Calculated properties

r2SCAN gives Ag6 Au2 Ga1 (No. 12) a calculated electronic band gap Eg with SOC included of 0.00 eV.